Crystal & Space group & Functional & Remark & Result \\
\hline
ZrSiGe2 & R3m & PET-OMat-S (machine-learned potential) & - & unit cell volume (hexagonal axes, 12 atoms) 299.3 Å³ \\
Zr4CN3 & R-3m & GGA-PBEsol & - & unit cell volume (hexagonal axes, 24 atoms) 288.8 Å³ \\
AlTaCN & P3m1 & GGA-PBEsol & - & unit cell volume (4 atoms) 49.62 Å³ \\
AlGa2BN4 & P-42m & PET-OMat-S (machine-learned potential) & - & unit cell volume (Z = 1) 78.62 Å³ \\
Ga2Te5 & C2/m & r2SCAN+D4 & - & unit cell volume (14 atoms) 453.9 Å³ \\
Fe4MnDy2Ge8 & P-3m1 & GGA-PBE & - & unit cell volume 237.3 Å³; number of formula units Z 1; volume per atom 15.82 Å³ \\
Sc6Co5Ga & Immm & r²SCAN & - & unit cell volume (Z = 2) 391.4 Å³ \\
ordered W0.875Mo0.125 & C2/m & optB88-vdW & - & unit cell volume 256.1 Å³; number of atoms in the cell 16; volume per atom 16.00 Å³ \\
AlInAsSb & R3m & PET-MAD-S 1.6 (machine-learned potential) & - & unit cell volume (hexagonal axes) 343.4 Å³; number of formula units Z 3; volume per atom 28.62 Å³ \\
YIrIn & C2/m & PET-OMat-S (machine-learned potential) & doubtful: it relaxed to a cell whose proportions differ from the given one's by over 8% & unit cell volume 275.3 Å³; number of formula units Z 4; volume per atom 22.94 Å³ \\
CsCl-type ZnLa & Pm-3m & r²SCAN & - & unit cell volume 52.90 Å³; number of atoms in the cell 2 \\
Co2Pt7 & Fmmm & r²SCAN & - & unit cell volume (36 atoms) 523.2 Å³ \\
SrTa2O6 & P-31m & r2SCAN+D3(BJ)-ATM & - & unit cell volume 128.6 Å³; number of atoms in the cell 9 \\
VAgAsO6 & C2/c & r²SCAN & - & unit cell volume (Z = 4) 402.8 Å³ \\
Pb3TlCa4 & R-3m & r²SCAN & - & unit cell volume (hexagonal axes) 714.2 Å³; number of atoms in the cell 24 \\
Ti2MgHfP2 & I4mm & vdW-DF-C09 & - & unit cell volume 193.5 Å³; number of formula units Z 2 \\
Pt2Pd2Fe & I4/mmm & r²SCAN & - & unit cell volume (10 atoms) 146.1 Å³ \\
RhSrSb & Pnma & r²SCAN & - & unit cell volume 283.9 Å³; number of formula units Z 4; volume per atom 23.66 Å³ \\
PdBi2 & Fm-3m & PET-MAD-S 1.6 (machine-learned potential) & - & unit cell volume (Z = 4) 322.3 Å³; volume per atom 26.86 Å³ \\
Cd4S2SeTe & Pmmm & LDA & - & unit cell volume 175.8 Å³; number of formula units Z 1 \\
Hf3Mg5 & P4/mmm & PET-OMat-S (machine-learned potential) & - & unit cell volume 179.6 Å³; number of formula units Z 1 \\
Hf4TaSb4 & I4/m & PET-MAD-S 1.6 (machine-learned potential) & - & unit cell volume 441.4 Å³; number of formula units Z 2 \\
PtSeO4 & I-4 & TM & - & unit cell volume 157.8 Å³; number of formula units Z 2 \\
Zn2Sr & P6/mmm & HSE & - & unit cell volume (3 atoms) 77.78 Å³ \\